{"formula": "V₃CaO₈", "sg": "C2/m", "case": "(110) facet, 9.3 Å film", "xc": "PBEsol", "net magnetic moment μ [Bohr magnetons per atom]": 0.1}
{"formula": "MoTiB₄", "sg": "P6/mmm", "xc": "r²SCAN", "net magnetic moment μ [Bohr magnetons per atom]": 0.0}
{"formula": "NiCoRu₂", "sg": "R3̄m", "case": "(112̄0) facet, 6.5 Å film", "xc": "PBEsol", "net magnetic moment μ [Bohr magnetons per atom]": 0.5}
{"formula": "Pb₅O₈", "sg": "C2/m", "xc": "HSE06", "net magnetic moment μ [Bohr magnetons per atom]": 0.0}
{"formula": "AgNd₃SiSe₇", "sg": "P6₃", "xc": "r²SCAN", "remark": "4f moments left out", "net magnetic moment μ [Bohr magnetons per atom]": 0.0}
{"formula": "OsNiBi₂O₈", "sg": "P1̄", "xc": "r²SCAN+U", "net magnetic moment μ [Bohr magnetons per atom]": 0.0}
{"formula": "Lu₂CaO₄", "sg": "Pnma", "xc": "r²SCAN", "net magnetic moment μ [Bohr magnetons per atom]": 0.0}
{"formula": "Fe8N", "sg": "I4/mmm", "xc": "OFR2", "net magnetic moment μ [Bohr magnetons per atom]": 2.1, "expt.": "saturation moment per atom 2.49 μB (α″, at unit-cell volume 205.8 A3)"}